Computed values

## LiCuGa2Te4 (space group I-4, no. 82)
r2SCAN results
remark: doubtful: it includes the strain energy of another functional's geometry
energy of mixing ΔE_mix (reference states: LiGaTe2 and CuGaTe2, both in space group I-42d): 10.14 meV atom⁻¹